PBEsol predicts that Mg₅Rh₄In in P4/mmm, tetragonal has a unit cell volume of 160.2 Å³ and a number of atoms in the cell of 10.
r2SCAN gives Ca₃Ga₃As₄ in P2₁/m, monoclinic a unit-cell volume (Z = 8) of 1857 Å³.
r2SCAN predicts that Ba₂CaMnSe₄ in Pnma, orthorhombic has a conventional cell volume of 985.0 Å³ and a number of atoms in the cell of 32.
PET-OMat-S (machine-learned potential) gives MgAgZn₂Se₄ in Ama2, orthorhombic a volume of the unit cell (32 atoms) of 808.3 Å³.
MACE-MPA-0 (machine-learned potential) gives MoFe₄Rh in F-43m, cubic a unit-cell volume of 293.6 Å³ and a number of formula units Z of 4.
PET-OMAD-S (machine-learned potential) gives BAl₂P₃ in Immm, orthorhombic a volume of the unit cell of 165.7 Å³ and a number of formula units Z of 2.
WC gives CuInGeS4 in I-4 a cell volume V (14 atoms) of 304.5 Å³ and a volume per atom of 21.75 Å³.
MACE-MPA-0 (machine-learned potential) gives Ga₈P₃NAs₄ in R3m, rhombohedral a conventional cell volume (hexagonal axes, Z = 3) of 1006 Å³ and a volume per atom of 20.97 Å³.